Within r²SCAN+U, Cs₂Mn(AsO₄)(CO₃) (P2₁/m, no. 11) is found to have a hull distance of 34 meV per atom and a mass per unit volume of 3.77 g/cc. Within r²SCAN+U, NiAs₂O₄ (P4₂/mbc, no. 135) (T = 300 K) is found to have an upper cut-off frequency enclosing 50% of the integrated spectral thermal conductivity κ(ω) for 100 nm grains of 67 cm-1 and an upper cut-off frequency enclosing 90% of the integrated spectral thermal conductivity κ(ω) for 100 nm grains of 256 cm-1. Within r²SCAN+rVV10 shifted to the HSE06 gap, K₂PtS₁₅ (Cc, no. 9) is found to have a refractive index at 589 nm approximately along c* of 2.57, a refractive index nb at 589 nm of 2.69 and a RI at 589 nm (vibration direction 9° from a) of 2.70. Sc₂SiS (R-3m, no. 166) was studied in HSE06 + SOC, where its Seebeck tensor component Saa at 300 K without doping equals -2 μV K⁻¹, its Seebeck tensor component Saa at 600 K without doping equals -4 μV K⁻¹, its Seebeck tensor component Saa at 900 K without doping equals -6 μV K⁻¹, its intrinsic Seebeck coefficient along the c axis at 300 K equals -11 μV K⁻¹, its intrinsic Seebeck coefficient along the c axis at 600 K equals -22 μV K⁻¹ and its intrinsic Seebeck coefficient along the c axis at 900 K equals -34 μV K⁻¹.